First-principles data

- V$_{2}$S$_{5}$ (space group P2$_{1}$/m): LDA density of states within about 0.4 eV of the Fermi energy 0.242 states/eV per atom
- tetragonal HfTiCo2Pd2In2 (space group P4/nmm), 2 + 2 superlattice: PBEsol density of states within about 0.4 eV of the Fermi energy 0.646 states/eV per atom, spin polarisation near the Fermi level 7.09 %, largest single-site spin moment (m$_{max}$) 0.679 μB
- La$_{6}$In$_{2}$CO (space group Fm$\bar{3}$m), Si incorporated on the C sublattice, sublattice concentration 1/4: HSE06 density of states within about 0.4 eV of the Fermi energy 0.405 states/eV per atom
- Zr$_{6}$TiV$_{3}$Ag$_{2}$ (space group I4mm): PBEsol (remark: doubtful) density of states within about 0.4 eV of the Fermi energy 1.249 states/eV per atom, spin polarisation near the Fermi level -2.43 %, largest single-site spin moment (m$_{max}$) 1.283 μB
- Ga4Al4N5As3 (space group Cm), neutral Al vacancy (next to 2 N), 32-atom cell: r2SCAN+SOC density of states within about 0.4 eV of the Fermi energy 0.156 states/eV per atom
- BaPt$_{4}$Pd$_{8}$ (space group C2/m), neutral Pd antisite on the Pt site, 26-atom supercell: r²SCAN density of states within about 0.4 eV of the Fermi energy 1.157 states/eV per atom
- RuIrO$_{4}$ (space group Cmmm), neutral Ir vacancy, 24-atom supercell: OFR2 density of states within about 0.4 eV of the Fermi energy 0.538 states/eV per atom
- Zr$_{3}$Ru$_{3}$Si$_{2}$Ge (space group P$\bar{6}$): r²SCAN density of states within about 0.4 eV of the Fermi energy 0.452 states/eV per atom, total energy with respect to the P$\bar{6}$2m configuration with 50% unlike-atom pairs -55.54 meV atom⁻¹